{"compound": "CsBiGeS4", "space_group": "P2_1/c", "method": "r2SCAN+rVV10 shifted to the HSE06 gap", "refractive index at 589 nm (nearly perpendicular to the ab plane)": 2.55, "refractive index at 589 nm (along b)": 2.70, "refractive index at 589 nm (at 10° from a)": 2.73}
{"compound": "CaMg2Ga4 intermetallic", "space_group": "C2/c", "method": "r2SCAN", "field gradient Vzz (Ca) [×10²¹ V/m²]": -0.60, "field gradient's asymmetry (Ca)": 0.81, "quadrupole coupling size (Ca) [MHz]": 0.593, "highest NQR line (Ca) [MHz]": 0.118, "field gradient Vzz (Mg) [×10²¹ V/m²]": 1.39, "field gradient's asymmetry (Mg)": 0.16}
{"compound": "SrFe5P3 (strontium iron phosphide)", "space_group": "Cmcm", "system": "double counting: fixed, bands: r2scan, kelvin: 600", "method": "r2SCAN+DMFT at 600 K with a fixed double counting", "magnetic ions' share of the states at the poorer edge of the gap by DMFT, taken as 0 if there is no gap or a wide band sets it [%]": 0.00}
{"compound": "HfCoIn intermetallic", "space_group": "Cmcm", "method": "r2SCAN", "remark": "metallic, and in good metals electrons carry most of the heat", "bulk over shear modulus": 1.98, "longitudinal sound speed [km/s]": 3.97, "transverse sound speed [km/s]": 2.18, "mean sound speed [km/s]": 2.43, "Debye temperature [K]": 275, "minimum lattice thermal conductivity [W/(m K)]": 0.67}
{"compound": "PrAlGe (praseodymium aluminum germanide)", "space_group": "I4_1md", "method": "r2SCAN", "resistivity times mean free path along worst axis [×10⁻¹⁶ Ω m²]": 244}
{"compound": "H2Te2S4", "space_group": "P1", "method": "r2SCAN+rVV10 shifted to the HSE06 gap", "refractive index at long wavelengths": 2.79, "electronic permittivity": 7.79, "refractive index at 589 nm": 3.32, "birefringence at long wavelengths": 0.668, "birefringence at 589 nm": 1.038, "onset of direct absorption at 1 per μm [eV]": 2.21}
{"compound": "SrLaIn6 intermetallic", "space_group": "P4/mmm", "method": "r2SCAN", "formation energy [eV/atom]": -0.5}
{"compound": "Sr2Mn3Sb2O2", "space_group": "I4/mmm", "system": "at 600 K", "method": "r2SCAN", "cubic forces at classical thermal displacements percent of harmonic": 28, "four phonon percent of heat carrying phonons scattering": 16, "tunnelling percent of conductivity": 14}